DFT results

| crystal | symmetry | method | calculated offset of the lowest direct gap above the band gap from the TASK meta-GGA [eV] |
|---|---|---|---|
| Zn₂Sn₂AsP₃ | C2 | TASK | 0.00 |